DFT results

alpha-LaB3O6, O self-interstitial
functional: HSE06
remark: further charges may be stable
(0/−2) transition level above the valence band: 2.21 eV
(0/−2) transition level below the conduction band: 5.18 eV